DFT results

IrPtCuGa intermetallic (F-43m, #216) by r²SCAN → shear modulus 71.8 GPa, modulus of elasticity 195 GPa, Poisson's ratio ν 0.36, density 15.9 g/cc, bulk modulus 236 GPa, universal anisotropy index A^U 1.7
Rb2LiRhBr6 (P-3m1) by r²SCAN+rVV10 → magnitude of C_Q(Br) 284 MHz, max. NQR freq. (Br) 142 MHz
BaFe2IrO6(O2) (C2/m) by r²SCAN+U → O–O nearest-neighbor distance 1.46 Å, closest Fe–O contact distance 1.90 Å, closest Ir–O contact distance 1.92 Å, closest Ba–O contact distance 2.63 Å
Ca2SbBr (R-3m, #166) by PET-OMAD-S (machine-learned potential) → lowest q = 0 optical phonon frequency ν_opt (minus sign if imaginary) 53.16 cm-1
barium antimonide (Ba5Sb4) (Cmce, #64) by HSE06 with spin–orbit coupling → intrinsic Seebeck coefficient along the a axis at 600 K 252 μV/K, intrinsic Seebeck coefficient along the a axis at 900 K 236 μV/K, intrinsic b-axis thermopower at 600 K 127 μV/K, intrinsic b-axis thermopower at 900 K 35 μV/K, c-axis Seebeck coefficient α_c (undoped, T = 600 K) 264 μV/K, c-axis Seebeck coefficient α_c (undoped, T = 900 K) 152 μV/K
rubidium barium nickel fluoride (Rb3BaNi2F9) (P-3m1, #164) by r²SCAN+U → formation energy -2.9 eV atom⁻¹
Ti(AsO4)F (C2/c, #15) by r²SCAN with spin–orbit coupling → hole-band spin splitting 0.00 meV, linear spin-splitting coefficient for holes 0.00 eV Å, conduction-band spin splitting 0.00 meV, spin-splitting coefficient α_CB 0.00 eV Å
CaCo(SO4)2 (C2/m, #12) by r²SCAN+U → shear modulus 33.5 GPa, modulus of elasticity 85.8 GPa, Poisson's ratio ν 0.28, density 3.26 g/cc, bulk modulus 60.0 GPa, universal anisotropy index A^U 1.0
YMn4Si2 (Cmmm) by r²SCAN → Y-4d N(E_F) per eV per Y atom 0.28, Mn-3d N(E_F) per eV per Mn atom 0.39, Si-3p N(E_F) per eV per Si atom 0.084
cadmium platinum oxide (Cd2Pt3O8) (R-3m, #166) by HSE → calculated min. direct gap 3.36 eV, bandgap calculated with spin–orbit coupling (SOC) 3.36 eV, calculated direct band gap with SOC 3.40 eV
RhSb/ZnO(10-10) interface by r²SCAN with HSE06 band edges (remark: this method failed its lab check) → φ_Bn 0.05 eV, φ_Bp 2.45 eV
Ga3BP4 (Amm2, #38) by PET-OMat-S (machine-learned potential) → lowest q = 0 optical phonon frequency ν_opt (minus sign if imaginary) 67.76 cm-1
nickel rhodium fluoride (NiRh2F11) (Iba2, #45) by r²SCAN+U+rVV10 → conduction-band effective mass 9.80 m_0
mercury cadmium sulfide (HgCd2S3) (Cmc21, #36) by r²SCAN+rVV10 → vibrational free energy F_vib at T = 50 K 29 meV per atom, vibrational free energy F_vib at T = 100 K 22 meV per atom, vibrational free energy F_vib at T = 200 K -3 meV per atom, vibrational free energy F_vib at T = 298 K -38 meV per atom, vibrational free energy F_vib at T = 600 K -190 meV per atom, vibrational free energy F_vib at T = 1000 K -450 meV per atom
CsHB2P2O9 (P21/c, #14) by r²SCAN with spin–orbit coupling → hole-band spin splitting 0.00 meV, linear spin-splitting coefficient for holes 0.00 eV Å, conduction-band spin splitting 0.00 meV, spin-splitting coefficient α_CB 0.00 eV Å
Co2Pt intermetallic (I41/amd, #141) by r²SCAN → formation energy -0.1 eV atom⁻¹